Calculated properties

inverse perovskite Nd3InN by r2SCAN -> mean Bader atomic volume of neodymium 22.9 Å³, mean Bader atomic volume of indium 43.1 Å³, mean Bader atomic volume of nitrogen 15.2 Å³
CoNiCuGe2 (Pmma, no. 51) by r2SCAN -> maximum on-site magnetic moment 0.74 μB, μ_0M_s 0.00 T, magnitude of the spin polarisation of the Fermi-level density of states 0.00 %, energy of the lowest non-ferromagnetic order relative to the ferromagnetic state -8 meV per magnetic atom
Ca2PCl (C2/c, no. 15) by r2SCAN+rVV10 -> cell volume per atom 24.7 A^3/atom
CaAc3Mn4O12 (Amm2, no. 38) by r2SCAN+U -> D(EF) with spin-orbit interaction 0.08 per eV per atom
CuW2O6 (Immm, no. 71) by r2SCAN -> density 8.48 g/cc, E_compound − E_competing phases 100 meV/atom, cohesive energy of the solid 6.05 eV/atom, DOS at the Fermi level 0.19 per eV per atom
Rh3Pd2Pt3 (C2/m) by r2SCAN -> MFA critical temperature Tc 418 K, Curie-Weiss temperature θCW 359 K
MgTi2Mo (P4/mmm) by r2SCAN -> R(450 nm) 50 %, R(550 nm) 55 %, R(633 nm) 54 %, R(650 nm) 54 %
CsGeBiI6 (P312, no. 149) by HISS -> electron effective mass m* 0.59 mₑ
TlPbCuSiO4 (Pc) by r2SCAN+U -> bulk modulus B0 24 GPa
Ga2SnTe (I-42d, no. 122) by r2SCAN+rVV10 -> max. phonon frequency 247 cm⁻¹, ωLO,max at Γ 247 cm⁻¹, centroid of the phonon DOS 134 cm⁻¹, Debye characteristic temperature from the first moment of the phonon spectrum 257 K, largest phonon band gap 13 cm⁻¹, energy of zero-point lattice vibrations 24.9 meV/atom
barium zinc oxysulfide (010) grown on praseodymium oxychloride (001) by r2SCAN+rVV10 -> work of separation 0.576 J m-2, shortest film–substrate distance 3.04 Å, dipole-induced potential shift at the interface 0.00199 eV
Al2GeSe (I-42d, no. 122) by PBEsol -> softest optical mode frequency at q = 0 (negative if unstable) 79.03 cm⁻¹
Cs2PaUSe4 (P2/m, no. 10) by r2SCAN+rVV10 -> formation enthalpy -1.59 eV/atom
Sr2AuGa3 (P-6m2, no. 187) by r2SCAN -> density 6.24 g/cc
C4H13GaN2 (P-1, no. 2) by r2SCAN+rVV10 shifted to the HSE06 gap -> optical absorption edge at 1 μm⁻¹ (direct transitions only) 5.57 eV, theoretical onset energy in excess of the band gap Eg 0.12 eV, optical absorption edge at 10 μm⁻¹ (direct transitions only) 6.56 eV, absorption coefficient at 589 nm from direct transitions 0.00 per μm, ideal solar conversion efficiency of a 0.5 micron thick PV cell without phonon-assisted absorption 0.0 %
NaCaSb (P-62m, no. 189) by r2SCAN+rVV10 -> mean Bader atomic volume of sodium 9.7 Å³, mean Bader atomic volume of calcium 17.0 Å³, mean Bader atomic volume of antimony 58.8 Å³